DFT results

Mg5(BO3)3F [Pnma]
functional: r²SCAN
root mean square displacement (RMSD) of O along the crystallographic a axis at 298 K: 0.075 Å
rms displacement u_rms of O along [010] at T = 298 K: 0.072 Å
rms displacement of O along c at 298 K: 0.065 Å
root mean square displacement (RMSD) of F along the crystallographic a axis at 298 K: 0.082 Å
rms displacement u_rms of F along [010] at T = 298 K: 0.076 Å
rms displacement of F along c at 298 K: 0.089 Å